First-principles data

| Compound | Symmetry | Method | Mean Bader atomic volume of tantalum [Å³] | Mean Bader atomic volume of niobium [Å³] | Mean Bader atomic volume of selenium [Å³] |
|---|---|---|---|---|---|
| rhombohedral Ta4NbSe10 | #160 | r²SCAN+rVV10 | 14.0 | 13.9 | 26.6 |